Mo<sub>3</sub>W (Fm-3m), at 5 GPa by PBEsol+DMFT → electronic specific-heat coefficient γ 6.592 mJ/(mol K²)
MnFeCo14 (Cmmm) by r2SCAN meta-GGA → energy above hull (E<sub>hull</sub>) 2 meV/atom, cohesive energy 4.69 eV atom⁻¹, electronic density of states at the Fermi level N(E<sub>F</sub>) 0.83 per eV per atom, γ<sub>bare</sub> 31.2 mJ/(mol K²), calculated density 8.70 g/cm3
tetragonal dimolybdenum nitride (Mo2N) by a learned potential, harmonic, on a structure that the potential relaxed and DFT didn't → upper-to-lower edge frequency ratio of the lowest phonon band gap (machine-learning potential, 1 if no gap) 1.54, vibrational zero-point energy calculated with a machine learning force field 57.2 meV/atom, vibrational contribution to the entropy at T = 298 K (ML potential) 70.8 J/(mol K)
AlCdAsTe (R3m) by r2SCAN meta-GGA → wavenumber of the lowest-lying optical phonon at the Brillouin zone centre (negative if imaginary) 44.74 1/cm, average linear thermal expansion coefficient at 300 K 5.829 ppm/K, CTE perpendicular to c at 300 K 6.015 ppm/K, c-axis coefficient of thermal expansion (CTE) at 300 K 5.457 ppm/K, mean Gruneisen parameter ⟨γ⟩ (300 K) 0.690, heat capacity C<sub>p</sub> at 300 K 94.00 J/(mol K)
Ti<sub>5</sub>P<sub>3</sub> (Pnma) by r2SCAN meta-GGA → energy above hull (E<sub>hull</sub>) 22 meV/atom, cohesive energy 5.42 eV atom⁻¹, electronic density of states at the Fermi level N(E<sub>F</sub>) 0.56 per eV per atom, γ<sub>bare</sub> 10.48 mJ/(mol K²), calculated density 4.70 g/cm3 [observed: Ti5P3 (P63/mcm): density = 4.82 g/cm³ (X-ray)]
W<sub>5</sub>Ta<sub>3</sub> (Im-3m) by PET-OMAD-S (machine-learned potential) → wavenumber of the lowest-lying optical phonon at the Brillouin zone centre (negative if imaginary) 131.8 1/cm, average linear thermal expansion coefficient at 300 K 5.690 ppm/K, mean Gruneisen parameter ⟨γ⟩ (300 K) 1.756, heat capacity C<sub>p</sub> at 300 K 192.88 J/(mol K), S_298.15 281.04 J/(mol K)
GaAuLi<sub>2</sub> (F-43m) by r2SCAN meta-GGA → energy above hull (E<sub>hull</sub>) 0.0 meV/atom, cohesive energy 2.88 eV atom⁻¹, electronic density of states at the Fermi level N(E<sub>F</sub>) 0.28 per eV per atom, γ<sub>bare</sub> 2.68 mJ/(mol K²), calculated density 7.93 g/cm3, E<sub>form</sub> (SOC) -0.541 eV atom⁻¹
In<sub>2</sub>RhY (Cmcm) by r2SCAN meta-GGA → energy above hull (E<sub>hull</sub>) 0.0 meV/atom, cohesive energy 4.32 eV atom⁻¹, electronic density of states at the Fermi level N(E<sub>F</sub>) 0.55 per eV per atom, γ<sub>bare</sub> 5.16 mJ/(mol K²), calculated density 8.08 g/cm3